At the DFT-r2SCAN level, monoclinic Tl2Ag2PdO6 (C2/m) shows a distance to the convex hull of 60 meV atom⁻¹, a crystal binding energy relative to isolated atoms of 3.35 eV/atom, a ρ of 7.93 g cm⁻³ and an energy of formation including the spin-orbit interaction of -0.507 eV/atom. According to DFT-PBEsol, tetragonal CaPdAlSi2 (I-4m2) ((100) in-plane biaxial strain of +2.4%) has a near-Fermi-level density of states (DOS, window half-width ≈ 0.2 eV) of 0.220 states/eV per atom, an E(ε) − E(0) of 12.01 meV atom⁻¹ and an average in-plane stress (tensile positive) of 4.559 GPa. At the DFT-r2SCAN level, Li2EuGeO4 (I-42m) shows an electron eff. mass (ab plane) of 0.62 m0 and an effective electron mass in the c direction of 0.63 m0. According to r2SCAN+rVV10, GdI2 (R3m) has a distance to the convex hull of 0.0 meV atom⁻¹, a crystal binding energy relative to isolated atoms of 3.93 eV/atom, a ρ of 6.24 g cm⁻³ and an energy of formation including the spin-orbit interaction of -1.516 eV/atom. At the r2SCAN+rVV10 level, hexagonal WMoTe2S2 (P-6m2) shows a computed Eg^SOC of 0.00 eV. At the r2SCAN with HSE06's shift level, non-crystalline Ge0.12As0.23Sb0.25Se0.4 (remark: a learned potential made the glass) shows a refractive index n at λ = 1550 nm of 3.417. According to DFT-r2SCAN, tetragonal uranium diarsenide (UAs2) (P4/nmm) has an electronic density of states N(EF) with SO coupling of 0.53 per eV per atom. At the DFT-PBEsol level, a neutral H interstitial in Ti4Co7Ge6 (Im-3m) (34-atom cell, from the pure elements) shows a formation energy E_f of 0.16 eV. According to HISS, tetragonal K2MgGeTe4 (I-42m) has a computed electronic band gap of 1.77 eV. According to DFT-HSE06, orthorhombic Cu2CdGeSe2S2 (Pmn21) has a computed Eg^dir of 1.42 eV. At the DFT-HSE06 level, a neutral vacant Mg site in cubic ordered Ba0.5Sr0.5Mg2 (F-43m) (pure-element reservoirs, 24-atom supercell) (remark: doubtful: it includes the strain energy of another functional's geometry) shows a formation energy E_f of 0.94 eV. According to r2SCAN+rVV10, P6222 NbSi2(10-10) on P-4m2 AlInP2(112) [zincblende (110)] has a minimum interfacial distance of 2.31 Å and an interfacial dipole energy of -1.19 eV. At the DFT-PBEsol level, the cubic BaAgAlH6 (110) surface (F-43m) (film thickness 5.4 Å) shows a specific surface energy of 0.33 J m⁻². At the PET-OMat-S (machine-learned potential) level, monoclinic Mn5Pt (C2/m) (remark: without LO-TO splitting) shows an ω_max(Γ) of 239 1/cm. According to DFT-r2SCAN, orthorhombic MgCu5 (Cmmm) has an orbital-resolved DOS at EF for Cu 3d (eV⁻¹ per Cu atom) of 0.090. According to DFT-r2SCAN, the rhombohedral PtNi6 (11-20) surface (R-3m) (film thickness 3.8 Å) has an electron work function of 4.59 eV. According to r2SCAN shifted to the HSE06 gap, orthorhombic TlCuHfS3 (Cmcm) has a computed blueshift of the absorption onset from the bandgap of 0.16 eV, a direct absorption edge (α = 10 μm⁻¹) of 2.94 eV, a 589 nm absorption coefficient due to k-conserving transitions of 2.6 per μm and a maximum theoretical PV efficiency for a 0.5-micrometer-thick absorber (direct absorption only) of 21.9 %. According to r2SCAN+rVV10, C6H6LiNO4 (P21/c) has a rigidity modulus of 8.7 GPa, an elastic modulus (E) of 23.5 GPa, a Poisson ratio (ν) of 0.34, a ρ of 1.62 g cm⁻³, a bulk modulus of 22.7 GPa and a universal anisotropic index of 1.3. At the DFT-r2SCAN level, tetragonal Mn2Fe2PdNi3 (P4/mmm) shows a net spin moment of 2.05 μB per atom. At the r2SCAN+rVV10 level, the tetragonal AlInAs2(100) [zincblende (110)]/orthorhombic red lead (100) interface shows a separation work of 1.49 J m⁻², a minimum interfacial distance of 1.70 Å and an interfacial dipole energy of -0.320 eV. According to DFT-r2SCAN, triclinic Ag2Cr3NbS8 (P1) has a Bader volume averaged over Ag sites of 24.7 Å³, a Bader volume averaged over Cr sites of 9.5 Å³, a Bader volume averaged over Nb sites of 11.8 Å³ and a Bader volume averaged over S sites of 25.1 Å³. According to r2SCAN with hybrid band edges, a-AlGaO3 on a gallium nitride substrate (remark: a learned potential made the glass) has a band offset VBM(semiconductor) − VBM(insulator) of 1.452 eV. At the DFT-r2SCAN level, monoclinic Ta5Co (C2/m) (without spin polarization) shows a ρ of 15.97 g cm⁻³, a crystal binding energy relative to isolated atoms of 7.42 eV/atom and a DOS at EF of 0.658 per eV per atom. At the DFT-HSE06 level, a Sn dopant on a Sb site in triclinic RbSbS2 (P-1) (2i site at (0.28, 0.99, 0.59)) (remark: further charges may be stable) shows a transition level ε(-/+) measured from the VBM of 1.11 eV and a transition level ε(-/+) measured down from the CBM of 1.59 eV.